orthorhombic TiW (#65) by r2SCAN → E$_{hull}$ 44 meV per atom, cohesive energy E$_c$ 6.34 eV atom⁻¹, D(E$_F$) 1.05 per eV per atom, Sommerfeld constant without mass enhancement 4.96 mJ/(mol K²), density ρ 11.99 g/cm³, formation energy per atom including spin-orbit coupling 0.001 eV atom⁻¹